DFT results

r2SCAN+rVV10 gives Rb2MgNp2Se6 (C2/m) a rubidium electric field gradient (V$_{zz}$) of -4.95 ×10²¹ V/m², an EFG asymmetry (Rb) of 0.03, an unsigned quadrupole coupling constant (QCC) of Rb of 16.0 MHz, a highest Rb NQR frequency of 7.99 MHz, a magnesium electric field gradient (V$_{zz}$) of -0.178 ×10²¹ V/m² and an EFG asymmetry (Mg) of 0.32.

r2SCAN gives xenotime HoPO$_4$ (T = 300 K) a cubic anharmonic force as a percentage of the harmonic force at classical thermal displacements of 13, a percentage of the inverse lifetime of heat-carrying phonons due to four-phonon collisions of 5 and a coherence contribution to lattice thermal conductivity in percent of 2.

r2SCAN gives TiTaFeRu (P4mm) a bare conduction-electron plasma energy E$_p$ of 4.39 eV, a lowest principal unscreened plasma frequency of 4.30 eV, a lowest plasmon energy of 15.75 eV, an absorptance averaged over the solar spectrum in the opaque limit of 44 %, a VLT (10 nm film) of 16 % and a hyperbolic window width of 0.00 eV.

r2SCAN gives Cu$_3$(TeO$_3$)Cl$_3$ (P$\bar{1}$) a B/G of 2.12, a longitudinal elastic wave velocity (v$_l$) of 3.63 km/s, a transverse speed of sound of 1.95 km/s, an average elastic wave velocity v$_m$ of 2.18 km/s, a θ$_{Debye}$ of 249 K and a minimum lattice thermal conductivity of 0.62 W/(m·K).

r2SCAN+rVV10 predicts that GdAtBr$_2$ (C2/m) has a volume of 39 Å3/atom.

MACE-MPA-0+D3(BJ) (machine-learned potential) predicts that CdZn4S2Te3 (R3m) (-0.8% biaxial strain in the (10-10) plane) has a volume of 26 Å3/atom.

r2SCAN+U gives Na$_3$Yb$_2$CrO$_6$ (C2/m) a mean Na Bader volume of 8.1 Å3, a mean Yb Bader volume of 12.1 Å3, a mean Cr Bader volume of 8.3 Å3 and a mean O Bader volume of 14.9 Å3.

r2SCAN+rVV10 predicts that a-(HfO$_2$)$_{0.32}$(TeO$_2$)$_{0.68}$ (remark: a learned potential made the glass) has an optical dielectric constant of 4.28 and an ε$_s$ of 18.5.

r2SCAN+rVV10 gives K$_3$Ac$_3$ZrS$_8$ (R$\bar{3}$m) an E$_{hull}$ of 53 meV/atom, an E$_{coh}$ of 5.08 eV per atom, a density of 4.10 g/cm3 and a DFT+SOC formation energy of -2.091 eV per atom.

r2SCAN+rVV10 predicts that PdHg$_2$Sn (Cmce) has a volume of 22 Å3/atom.

r2SCAN gives BaPt$_2$Ge$_2$ (C2/m) a calculated E$_g$ (with SOC) of 0.00 eV.

PBEsol predicts that ordered Ta$_{0.5}$Nb$_{0.5}$GeSi (Amm2) has a polycrystalline longitudinal elastic wave velocity v$_l$ of 6.389 km/s, a transverse wave speed c$_T$ in a polycrystalline solid of 3.954 km/s and a Debye temperature (elastic) of 524.3 K.